{"compound": "intermetallic Ti4NbOs2Cu", "space_group": "P4/mmm", "method": "r2SCAN meta-GGA", "formation energy [eV per atom]": -0.4}
{"compound": "Hf4Nb5B2C8", "space_group": "R-3m", "method": "r2SCAN meta-GGA", "formation energy [eV per atom]": -0.9}
{"compound": "lithium copper oxide (LiCu3O2)", "space_group": "R-3m", "method": "HSE06 hybrid DFT", "formation energy [eV per atom]": -0.8}
{"compound": "BaTi2P2O", "space_group": "P4/mmm", "method": "DFT (PBEsol)", "formation energy [eV per atom]": -1.7}